Ti2Ag5 (space group I4/mmm) | EAM (force field) | cell volume (14 atoms) 244.1 Å³
Ge$_2$STe$_3$ (space group Cm) | BEEF-vdW | unit-cell volume 464.4 Å³ | number of atoms in the cell 12
hexagonal-diamond Ge (space group P63/mmc) | rev-vdW-DF2 | unit cell volume (4 atoms) 96.85 Å³
C$_{23}$H$_{27}$N$_3$O$_3$S (space group P1) | r²SCAN+rVV10 | volume of the unit cell 506.7 Å³ | number of atoms in the cell 57
Co$_4$Sb$_4$TeSe$_3$ (space group R3) | HSE06 hybrid DFT | cell volume V (hexagonal axes) 664.0 Å³ | number of formula units Z 3 | volume per atom 18.44 Å³
MgBe$_2$Se$_3$ (space group Cc) | r2SCAN meta-GGA | cell volume 478.1 Å³ | number of atoms in the cell 24
TaPtGa (space group F-43m) | r2SCAN meta-GGA | unit cell volume (Z = 4) 218.3 Å³ | volume per atom 18.19 Å³
Co$_6$FeNi$_7$ (space group P4/mmm) | MEAM (force field) | volume of the unit cell (14 atoms) 156.6 Å³